Within PET-MAD, harmonic, on a structure that the potential relaxed and DFT didn't, In2TaO5 (indium tantalum oxide) (P-1) is found to have an upper-to-lower edge frequency ratio of the lowest phonon band gap (machine-learning potential, 1 if no gap) of 1, a zero-point energy from a machine-learned potential of 62.8 meV per atom and a vibrational entropy at 298 K from a machine-learning potential of 172.0 J/(mol K).
Zr4AgZn intermetallic (P4/mmm) was studied in r²SCAN, where its distance to the convex hull equals 5 meV per atom, its E_coh per atom equals 4.67 eV atom⁻¹, its density of states at the Fermi energy equals 0.81 per eV per atom, its bare Sommerfeld coefficient equals 11.46 mJ/(mol K²) and its density equals 7.15 g/cm3.
Li15Si4 (lithium silicide) (I-43d) was studied in r²SCAN, where its distance to the convex hull equals 1 meV per atom, its E_coh per atom equals 2.48 eV atom⁻¹, its density of states at the Fermi energy equals 0.33 per eV per atom, its bare Sommerfeld coefficient equals 14.8 mJ/(mol K²) and its density equals 1.20 g/cm3. In the lab, it shows a density of 1.179 g/cm³.
Within r2SCAN, harmonic, at constant volume, CdSnGeAsP (P1) (element: Cd) is found to have a harmonic heat capacity CV at 298 K (r2SCAN) of 117.0 J/(mol K).